Computed values

With r2SCAN+SOC, we obtain for CrMn2Pt (P4/mmm) a magnetic anisotropy constant of 12.0 MJ/m³, a magnetic anisotropy energy of 1.4 meV per magnetic atom, a magnetic anisotropy field of 37 T, a magnetic hardness parameter of 4.79, a bound on the energy product of 131 kJ/m³ and a spin magnetisation of 0.81 T.

Calculations on Fe4Ni (Fmmm) with r2SCAN+SOC yield a magnetic anisotropy constant of 0.63 MJ/m³, a magnetic anisotropy energy of 0.046 meV per magnetic atom, a magnetic anisotropy field of 0.69 T, a magnetic hardness parameter of 0.38, a bound on the energy product of 891 kJ/m³ and a spin magnetisation of 2.32 T. Measurements on Fe0.8Ni0.2 (alloy) find a saturation moment per atom of 2.22 μB.

Calculations on AgCrZrS4 (Imma) with r2SCAN+SOC yield a magnetic anisotropy constant of 0.024 MJ/m³ and a magnetic anisotropy energy of 0.021 meV per magnetic atom.

With r2SCAN+SOC, we obtain for RbZn2MnCl8 (P-1) a magnetic anisotropy constant of 0.19 MJ/m³, a magnetic anisotropy energy of 0.35 meV per magnetic atom and a spin magnetisation of 0.16 T.